First-principles data

At the r²SCAN level, monoclinic CrHfNaTe4 (space group Cm) (collinear AFM, moments changing sign from one (010) plane to the next) shows a magnetic moment per atom of 0.0 Bohr magnetons per atom.
At the r²SCAN level, cubic GeOs (space group P213) shows a magnetic moment per atom of 0.0 Bohr magnetons per atom.
According to r²SCAN, Mn4GeAs3 (space group Pmm2) has a magnetic moment per atom of 1.7 Bohr magnetons per atom.
According to HSE, MgCdS2 (space group P-4m2) has a magnetic moment per atom of 0.0 Bohr magnetons per atom.
According to r2SCAN+U, triclinic CuSnO3 (copper metastannate) (space group P-1) has a magnetic moment per atom of 0.0 Bohr magnetons per atom.
At the HSE level, tetragonal Al4CuMn (space group P4/mmm) (constrained to the Ti4MnCu lattice) shows a magnetic moment per atom of 0.5 Bohr magnetons per atom.
According to r²SCAN, orthorhombic FeGe3Y (space group Cmmm) has a magnetic moment per atom of 0.0 Bohr magnetons per atom.
According to r2SCAN+rVV10, monoclinic O12P4RbY (space group C2/c) has a magnetic moment per atom of 0.0 Bohr magnetons per atom.
According to r²SCAN, cubic Fe4WZn (space group F-43m) has a magnetic moment per atom of 1.3 Bohr magnetons per atom.
At the r²SCAN level, monoclinic Ir4Sr3Zn2 (space group C2/m) shows a magnetic moment per atom of 0.0 Bohr magnetons per atom.
At the r²SCAN level, WMoCo8Al2 (space group P3m1) shows a magnetic moment per atom of 1.2 Bohr magnetons per atom.
According to r²SCAN, tetragonal LiReO4 (lithium rhenate(VII)) (space group I41/acd) has a magnetic moment per atom of 0.0 Bohr magnetons per atom.
According to GGA-PBEsol, tetragonal CoHfRh2 (space group P4/mmm) has a magnetic moment per atom of 0.1 Bohr magnetons per atom.
At the optB86b-vdW level, Li2LuCu2Te4 (space group P-3m1) shows a magnetic moment per atom of 0.0 Bohr magnetons per atom.
At the r2SCAN+rVV10 level, monoclinic AcK2NpSe4 (space group P2/m) shows a magnetic moment per atom of 0.0 Bohr magnetons per atom.
According to r²SCAN, orthorhombic AcGd3O16V4 (space group C222) has a magnetic moment per atom of 0.3 Bohr magnetons per atom.
At the r²SCAN level, AlSiCN (space group Pmn21) shows a magnetic moment per atom of 0.0 Bohr magnetons per atom.
According to r²SCAN, orthorhombic CCr2N (space group Pmm2) has a magnetic moment per atom of 0.0 Bohr magnetons per atom.
At the r²SCAN level, orthorhombic EuF6Th (space group Cmme) shows a magnetic moment per atom of 0.9 Bohr magnetons per atom.
According to r²SCAN, tetragonal In4Sc4Y5 (space group I4/m) has a magnetic moment per atom of 0.0 Bohr magnetons per atom.
At the r²SCAN level, monoclinic Ag2O5RuSc (space group P21/c) shows a magnetic moment per atom of 0.0 Bohr magnetons per atom.
According to HSE, rhombohedral Li3S3Tm (space group R-3) (remark: 4f moments left out) has a magnetic moment per atom of 0.0 Bohr magnetons per atom.
According to r2SCAN+rVV10, Ag2Mg5Cd3I18 (space group P321) has a magnetic moment per atom of 0.0 Bohr magnetons per atom.
At the r²SCAN level, tetragonal La6MgSn (space group P4/mmm) shows a magnetic moment per atom of 0.1 Bohr magnetons per atom.